Simulation summary

[r²SCAN+rVV10] HgGa4As4S in I-4, temperature: 300, grain: 20: r2SCAN BTE lattice thermal conductivity along c at room temperature = 4.28 W/mK